First-principles data

crystal & space group & theory & result \\
\hline
Ca2SnF8 & C2/m & vdW-DF & unit-cell volume 330.4 Å³; number of formula units Z 2 \\
Li₂TaNbO₆ & R3, no. 146 & SevenNet-0 (machine-learned potential) & unit cell volume (hexagonal axes) 329.7 Å³; number of atoms in the cell 30 \\